DFT results

BaLa2Ag [P4mm] by r2SCAN+SOC => unit-cell volume 147.4 Å³, number of formula units Z 1, volume per atom 36.85 Å³
Nb3Cu2 [I4/mmm] by r2SCAN+rVV10 => unit-cell volume (Z = 2) 155.0 Å³, volume per atom 15.50 Å³
Mg3Pt3Ga2 [P63/mcm] by r²SCAN => unit-cell volume 265.8 Å³, number of atoms in the cell 16, volume per atom 16.61 Å³
Be2InN2Cl [P-6m2] by PET-OMAD-S+D3(BJ) (machine-learned potential) => unit-cell volume 64.27 Å³, number of formula units Z 1
Al6As3SbP2 [Cm] by PET-OMAD-S (machine-learned potential) => unit-cell volume (Z = 2) 549.9 Å³
GaSn15O32 [Fmmm] by B3LYP => unit-cell volume 2354 Å³, number of atoms in the cell 192
SnGeO4 [Cmmm] by PBE => unit-cell volume 133.2 Å³, number of formula units Z 2, volume per atom 11.10 Å³
wurtzite CdSe by PBE => unit-cell volume 119.7 Å³, number of atoms in the cell 4
CaRhIn4 [Pmma] by r²SCAN => unit-cell volume 276.4 Å³, number of formula units Z 2
CuGaSSe [Pmm2] by r²SCAN => unit-cell volume 80.52 Å³, number of atoms in the cell 4
Li16BeFe8B7O32 [C2] by HSE06 => unit-cell volume 1207 Å³, number of formula units Z 2
BaPdAg [P-6m2] by r²SCAN => unit-cell volume 83.19 Å³, number of atoms in the cell 3
Na3O4F [I4/mmm] by r²SCAN => unit-cell volume 189.8 Å³, number of atoms in the cell 16
Ag2SrI4 [C2/m] by LDA => unit-cell volume (Z = 2) 496.7 Å³
Ga4AlInAs2Sb4 [C2] by r2SCAN-L => unit-cell volume (Z = 2) 670.4 Å³, volume per atom 27.94 Å³
CaBi2ZrO6 [R3] by PBEsol => unit-cell volume (hexagonal axes) 443.7 Å³, number of atoms in the cell 30
β-SiC by PBE+D4 => unit-cell volume (8 atoms) 82.03 Å³
ZrHf3Si8 [Amm2] by SevenNet-l3i5 (machine-learned potential) => unit-cell volume 396.5 Å³, number of formula units Z 2, volume per atom 16.52 Å³
Mn2VB4 [P1] by SevenNet-0 (machine-learned potential) => unit-cell volume (Z = 2) 113.3 Å³
gamma-CuBr [F-43m] by GFN1-xTB (tight binding) => unit-cell volume (Z = 4) 196.0 Å³
MgPt3O6 [Cmmm] by r2SCAN+U => unit-cell volume (Z = 2) 224.0 Å³
LuFe2O4 [R-3m] by rev-vdW-DF2 => unit-cell volume (hexagonal axes, 21 atoms) 257.1 Å³
Sc4IrAg2Zn [R-3m] by PET-OMAD-S (machine-learned potential) => unit-cell volume (hexagonal axes, Z = 3) 433.8 Å³, volume per atom 18.07 Å³
NiH [Fm-3m] by AM05 => unit-cell volume 49.26 Å³, number of formula units Z 4
GaAl4PAs4 [Imm2] by GFN1-xTB (tight binding) => unit-cell volume (20 atoms) 438.4 Å³, volume per atom 21.92 Å³
AlSnS2 [R-3m] by PBEsol => unit-cell volume (hexagonal axes) 249.7 Å³, number of atoms in the cell 12
Ti2Sn [P63/mmc] by r²SCAN => unit-cell volume 108.9 Å³, number of atoms in the cell 6
Ba3PdBr4 [I4/mcm] by r2SCAN+rVV10 => unit-cell volume (32 atoms) 1027 Å³
Ta3Au2C2 [P-3m1] by r²SCAN => unit-cell volume 99.05 Å³, number of formula units Z 1
Ca3Ta2O3Se4 [P63] by SevenNet-l3i5 (machine-learned potential) => unit-cell volume 497.8 Å³, number of atoms in the cell 24
Au3SnBi3 [R-3] by PBEsol => unit-cell volume (hexagonal axes, 42 atoms) 1070 Å³
In4AlP3Sb2 [Cm] by PBEsol => unit-cell volume 550.7 Å³, number of formula units Z 2, volume per atom 27.53 Å³